Computed values

Fe$_{3}$CoPtNi$_{7}$ [No. 47], +1% biaxial strain in the (001) plane / GGA-PBEsol / total magnetic moment per atom: 1.26 μB/atom
Ta$_{3}$NbW$_{2}$C$_{3}$ [No. 156], P3m1 order with 12% unlike pairs / mBEEF (remark: doubtful: it includes the strain energy of another functional's geometry) / energy relative to the P3m1 ordering with 0% unlike pairs: -7.977 meV atom⁻¹
(C$_{4}$H$_{4}$N$_{2}$)(C$_{4}$H$_{4}$O$_{4}$) [No. 2] / r²SCAN+rVV10 / n-type DOS effective mass: 3.3 m₀ / effective density of states at the conduction band edge at 300 K: 1.5e+20 per cm³ / E$_{CB2}$ − E$_{CB1}$: 0.26 eV / effective mass of holes: 7.9 m₀ / hole DOS mass m$_{dh}$: 13 m₀ / effective density of states in the valence band at 300 K: 1.1e+21 per cm³
Y4Sc [I4/m] / PET-MAD-S 1.6 (machine-learned potential) / elastic constant C$_{44}$: 24.75 GPa / ν$_{H}$: 0.316 / polycrystalline longitudinal elastic wave velocity v$_{l}$: 3.698 km s⁻¹ / speed of sound (shear waves, polycrystal): 1.919 km s⁻¹ / θ$_{D}$^el: 202.4 K